Ta₄MoSe₁₀ (R3m) by r2SCAN+rVV10 → calculated band gap with spin-orbit coupling 0.00 eV